Calculated properties

1. NaBi$_2$FeO$_6$ in R3, no. 146, temperature: 300: HSE06 hybrid DFT 4-phonon scattering normalised by total scattering for heat-transporting modes at 300 K (phonon Boltzmann equation, HSE06 hybrid DFT) 8.4 %, phonon mean free path at 50% cumulative lattice thermal conductivity at 300 K (BTE, HSE06) 28.7 nm